{"formula": "SrPb (010)", "sg": "Cmcm", "case": "Sr termination above Pb", "xc": "r2SCAN", "surface energy σ [J m-2]": 0.36}